Simulation summary

When SnPdSb in P2₁/c, monoclinic is calculated with r2SCAN meta-GGA, the ε″ (interband, 3 eV) is 20 and the ε″ (interband, 5 eV) is 6.6. We ran r2SCAN meta-GGA on Ni₄Sc₅Ge₆ in Immm, orthorhombic and found that its ε″ (interband, 3 eV) is 15 and its ε″ (interband, 5 eV) is 9.8. We ran r2SCAN meta-GGA on InNi₂Nb₂ in P4/mbm, tetragonal and found that its ε″ (interband, 3 eV) is 18 and its ε″ (interband, 5 eV) is 9.9. When SnCoLa₄Sb in Cmcm, orthorhombic is calculated with r2SCAN meta-GGA, the ε″ (interband, 3 eV) is 12 and the ε″ (interband, 5 eV) is 9.2. We ran r2SCAN meta-GGA on AlNb₅As₂ in I4/mcm, tetragonal and found that its ε″ (interband, 0.5 eV) is 69, its ε″ (interband, 0.75 eV) is 54, its ε″ (interband, 1 eV) is 44, its ε″ (interband, 1.25 eV) is 36, its ε″ (interband, 1.5 eV) is 35 and its ε″ (interband, 2 eV) is 25. We ran r2SCAN meta-GGA on ZnAuPtY in R3m, rhombohedral and found that its ε″ (interband, 3 eV) is 9.0 and its ε″ (interband, 5 eV) is 5.6. We ran r2SCAN+rVV10 on AlMgAg₂Se₄ in I4̄, tetragonal and found that its ε″ (interband, 0.5 eV) is 14, its ε″ (interband, 0.75 eV) is 7.9, its ε″ (interband, 1 eV) is 4.2, its ε″ (interband, 1.25 eV) is 2.6, its ε″ (interband, 1.5 eV) is 1.9 and its ε″ (interband, 2 eV) is 1.2. We ran r2SCAN meta-GGA on ZnAg₁₀Mg₆ in P3̄1m, trigonal and found that its ε″ (interband, 0.5 eV) is 114, its ε″ (interband, 0.75 eV) is 40, its ε″ (interband, 1 eV) is 19, its ε″ (interband, 1.25 eV) is 11, its ε″ (interband, 1.5 eV) is 7.6 and its ε″ (interband, 2 eV) is 8.8.